Computed values

## TlSc$_{2}$P in R$\bar{3}$m
HSE06 hybrid DFT results
volume of the conventional unit cell (hexagonal axes): 263.6 Å³
number of atoms in the cell: 12

## SnAg$_{2}$F$_{7}$ in C2/c
r2SCAN+rVV10 results
conventional cell volume (Z = 4): 670.8 Å³

## SnGe$_{5}$Pb$_{2}$ in Pmm2
r2SCAN meta-GGA results
conventional cell volume: 229.2 Å³
number of atoms in the cell: 8

## monazite europium phosphate
r2SCAN meta-GGA results
cell volume V: 285.4 Å³
number of formula units Z: 4

## Y2MnIr4Ge3 in P-4m2
r2SCAN meta-GGA results
conventional cell volume (Z = 1): 176.8 Å³

## ZnCoBa$_{2}$O$_{2}$S$_{2}$ in P3m1
r2SCAN meta-GGA results
cell volume V (8 atoms): 169.1 Å³
volume per atom: 21.14 Å³

## W$_{3}$Ta$_{2}$Nb in P4/mmm
PET-MAD-S 1.6 (machine-learned potential) results
volume of the conventional unit cell (6 atoms): 101.4 Å³

## TiTaW2Mo4 in R-3m
GGA-PBEsol results
volume of the unit cell (hexagonal axes): 375.0 Å³
number of formula units Z: 3